When Fe3CoPt12 [P4/mmm] is calculated with DFT (r2SCAN), the max. atomic-sphere spin moment ms is 3.61 μ_B.
We ran Boltzmann equation in r²SCAN, with Hg's mass set to 68.2 on ordered Mg₀.₅Hg₀.₅SiP₂ [I4̄, #82] (temperature: 300, mass of: Hg, mass: 68.2) and found that its r2SCAN Boltzmann-transport lattice thermal conductivity κ_lat at 300 K, averaged over x, y and z, with the mass of one element artificially changed is 9.42 W/(m K), its lattice thermal conductivity along the most conductive direction at 300 K (BTE, r2SCAN, atomic mass of one element changed) is 9.51 W/(m K), its lattice thermal conductivity along the least conductive direction at 300 K (BTE, r2SCAN, one element's atomic mass modified) is 9.25 W/(m K), its lattice thermal conductivity anisotropy κ_max/κ_min at 300 K with one element's mass changed (BTE, r2SCAN) is 1.03, its κ_lat (avg., isotopically pure, 300 K, r2SCAN-BTE, mass of one element modified) is 9.51 W/(m K) and its mean relative phonon linewidth at 300 K (BTE, r2SCAN, one element's mass changed) is 1.10 %.
We ran r²SCAN+rVV10 on AgHg(BF4)F2 [P1] and found that its me* is 0.78 mₑ.
We ran r²SCAN+D3(BJ) on ZrSnSSe3 [P3m1] (at 0.5 GPa) (remark: without LO-TO splitting) and found that its highest Γ-point phonon frequency is 312 1/cm.
When AlHfB₄ [P6/mmm, #191] is calculated with DFT (r2SCAN), the N(EF) with SOC is 0.21 per eV per atom and the cohesive energy with SOC is 6.21 eV per atom.
We ran r²SCAN+rVV10 on TaSe₂ (tantalum(IV) selenide) [P6₃/mmc, #194] and found that its χ (monolayer) is 5.38 eV, its layer thickness between outermost atomic planes is 3.35 angstrom, its monolayer strain on release from the crystal is 0.0 %, its bulk layer spacing d is 6.46 angstrom and its shortest distance between atoms in adjacent layers is 3.70 angstrom.
We ran DFT (r2SCAN) on Zn₄Cu₃Ca₂ [Fmmm, #69] and found that its plasma frequency ωp is 5.23 eV, its Fermi velocity vF (rms) is 6.74 ×10⁵ m/s, its resistivity–mean free path product (ρλ) is 12.9 ×10⁻¹⁶ Ω m², its lowest free-carrier plasma energy is 5.06 eV, its Drude plasma energy (maximum over directions) is 5.39 eV and its ρ0λ along the best axis is 12.5 ×10⁻¹⁶ Ω m².
When Ni₄RhTa [F4̄3m, #216] (under biaxial strain of -1.5% in the (001) plane) is calculated with hybrid DFT (HSE06), the theoretical band gap is 0.00 eV.
We ran DFT (LDA) on a sheet of CdGe5O6 (remark: doubtful) and found that its E_vac − E_CBM is 3.52 eV.
When Ag₂Ba₂Te₃ [R3̄m, #166] is calculated with r²SCAN+rVV10, the ρ_calc is 6.06 g/cm³, the decomposition energy ΔEd (compound minus competing phases) is 30 meV per atom and the cohesive energy (E_coh) is 3.84 eV per atom.
We ran DFT (r2SCAN) on ordered Hf₀.₅Zr₀.₅Ge [R3̄m, #166] and found that its N(EF) with SOC is 0.20 per eV per atom.
We ran HSE06+SOC on AlY₃C₃ [Pmma, #51] and found that its intrinsic a-axis conductivity normalised by the relaxation time τ at 300 K is 300 ×10¹⁸ per Ω m s, its intrinsic a-axis conductivity normalised by the relaxation time τ at 600 K is 300 ×10¹⁸ per Ω m s, its intrinsic a-axis conductivity normalised by the relaxation time τ at 900 K is 290 ×10¹⁸ per Ω m s, its undoped electrical conductivity over relaxation time along the b axis at 300 K is 330 ×10¹⁸ per Ω m s, its undoped electrical conductivity over relaxation time along the b axis at 600 K is 320 ×10¹⁸ per Ω m s and its undoped electrical conductivity over relaxation time along the b axis at 900 K is 320 ×10¹⁸ per Ω m s.